Compound, Space group, Theory, Surface energy γ [J/m2]
(100)-oriented orthorhombic NdBCSe surface, "Cmce, No. 64", r2SCAN+rVV10, 0.4